At the RPBE level, the rhombohedral Mg₂TaB₄ (0001) surface (space group R3̄m) (slab: large) shows an adsorption energy of Cl by RPBE of -1.65 eV, an adsorption energy of OH by RPBE of -1.67 eV and an adsorption energy of Cl less that of OH by RPBE of 0.02 eV.